Q: What does r²SCAN give for monoclinic Ca2IrSi2 in C2/m, no. 12?
A: The permittivity at 633 nm (ε1) is 6.2 and the permittivity at 633 nm (ε2) is 14.

Task: estimate the HSE result for the B-Na pair (B_Si–Na_i) in silicon (Si).
Answer: net spin moment (charge 0) 0 μB

Task: estimate the HSE result for La4AuAg2In in R-3m.
Answer: density of states within about 0.2 eV of the Fermi level 0.571 states/eV per atom

Task: estimate the r²SCAN+U result for triclinic Cu2CoFe3(PO4)6 in P1, no. 1.
Answer: site moments (Co) -3.03 μB

Q: What does G0W0+BSE give for tetragonal AlTiTaO6 in P42nm, no. 102?
A: The binding energy of the lowest direct exciton is 0.509 eV and the refractive index at 589 nm with excitons is 2.360.

Q: What does r²SCAN give for tetragonal Ag4Zn4Al in I4/mmm, no. 139?
A: The plasma frequency is 7.51 eV, the rms Fermi velocity is 13.1 ×10⁵ m/s, the resistivity times mean free path is 11.8 ×10⁻¹⁶ Ω m², the lowest plasma frequency is 7.03 eV, the highest plasma frequency is 8.38 eV and the resistivity times mean free path along best axis is 9.76 ×10⁻¹⁶ Ω m².

Q: What does r²SCAN give for K3LiHg2F9 in P-3m1?
A: The sizes of spin moments (with spin-orbit coupling, Hg) is 0.17 μB and the net spin moment (with spin-orbit coupling) is 0.97 μB per formula unit.

Q: What does r²SCAN with HSE06 band edges give for a native O interstitial (O_i) in triclinic Hf7ZrO16 in P1, no. 1 (remark: further charges may be stable)?
A: The zero phonon line (electron capture at charge 0) is 3.34 eV and the classical barrier to nonradiative capture (electron capture at charge 0) is 0.01 eV.

Q: What does HSE give for a Te antisite on the Mo site (Te_Mo) in monoclinic Zn2MoO4(TeO3) in P21, no. 4?
A: The transition level above valence band (0/-2) is 3.16 eV and the transition level below conduction band (0/-2) is 1.64 eV.

Q: What does PET-OMat-S (machine-learned potential) give for monoclinic ZnAl2Se2S2 in P2, no. 3?
A: The shear modulus (Hill average) is 29.51 GPa, the Young's modulus (Hill average) is 73.56 GPa, the highest zone-centre vibration of the computed cell is 438.0 cm⁻¹, the energy of mixing from ZnAl2Se4 and ZnAl2S4 in the P-42m structure is 5.328 meV/atom, the Poisson's ratio (Hill average) is 0.246 and the longitudinal speed of sound in a polycrystal is 4.966 km/s.

Q: What does r²SCAN give for orthorhombic Ag2Au4Al in Cmmm, no. 65?
A: The permittivity at 633 nm (ε1) is -21 and the permittivity at 633 nm (ε2) is 13.

Task: estimate the r²SCAN result for tetragonal Zr10NiSnSb4 in I422, no. 97 (remark: metallic, and in good metals electrons carry most of the heat).
Answer: bulk over shear modulus 2.08, longitudinal sound speed 5.07 km/s, transverse sound speed 2.74 km/s, mean sound speed 3.06 km/s, Debye temperature 327 K and minimum lattice thermal conductivity 0.76 W/(m K)

Task: estimate the MACE-MPA-0 (machine-learned potential) result for tetragonal NaAgC2 in P4/mmm, no. 123.
Answer: lowest optical phonon at the zone centre (negative if imaginary) 123.3 cm⁻¹

Q: What does r²SCAN give for a neutral vacancy on the Sr sublattice (V_Sr) in rhombohedral Sr2YAsO6 in R-3, no. 148 (30-site supercell)?
A: The net spin moment of the cell is 2 μB and the largest spin moment on one atom is 0.314 μB.

Q: What does WC give for cubic ZrAgZn2 in Fm-3m, no. 225?
A: The volume is 16 Å³/atom.

Experimentally, Cs (Im-3m) has a cohesive energy of 76.5 kJ/mol, or 0.793 eV per atom (atomization energy) and a density of 1.9 g/cm³.
Q: What does r²SCAN give for cubic cesium (Cs) in Im-3m, no. 229?
A: The energy above hull is 0.0 meV/atom, the cohesive energy is 0.68 eV/atom and the density is 1.79 g/cm³.